formula, symmetry, functional, E_form [eV atom⁻¹]
fergusonite LaNbO4, C2/c, r²SCAN, -3.42